Calculated properties

[PET-OMAD-S (machine-learned potential)] CaPtAl (space group P-62m): volume of the conventional unit cell (Z = 3) = 173.2 Å³
[DFT (PBE)] Hf3ZrC4 (space group Pm-3m): volume of the conventional unit cell = 101.8 Å³, number of formula units Z = 1